At the r²SCAN level, the Zr-Cu-Bi compound Zr5CuBi3 (space group No. 193) shows a ratio of the second-greatest to the greatest of the three principal plasma energies of 0.54, a share of sunlight that a flat surface absorbs of 47 %, a transmittance of daylight through a film 200 nm thick of 0.00 %, a plasmonic quality −ε1/ε2 at 555 nm of 0.00, a reflectance at 555 nm of 51 % and a contrast of the reflectance between polarisations at 555 nm of 7 points.

According to r²SCAN, the Ti-W-Re compound TiW6Re3 (space group No. 166) has a ratio of the second-greatest to the greatest of the three principal plasma energies of 1, a share of sunlight that a flat surface absorbs of 37 %, a transmittance of daylight through a film 10 nm thick of 19 %, a plasmonic quality −ε1/ε2 at 633 nm of 0.00, a reflectance at 633 nm of 51 % and a contrast of the reflectance between polarisations at 633 nm of 1 points.

At the r²SCAN level, ZnGa3Al2As6 (space group P31m) shows a ratio of the second-greatest to the greatest of the three principal plasma energies of 1, a share of sunlight that a flat surface absorbs of 72 %, a transmittance of daylight through a film 200 nm thick of 21 %, a plasmonic quality −ε1/ε2 at 555 nm of 0.00, a reflectance at 555 nm of 25 % and a contrast of the reflectance between polarisations at 555 nm of 4 points.